Computed values

ZrV (No. 221) | DFT-PBE | magnetic moment 1.1 μB/atom
CsLiAu2S2 (No. 66) | DFT-PBEsol | magnetic moment 0.0 μB/atom
cubic Laves phase YbRh2 | DFT-r2SCAN | magnetic moment 0.0 μB/atom
Li2La2CS2 (No. 166) | DFT-PBE | magnetic moment 0.0 μB/atom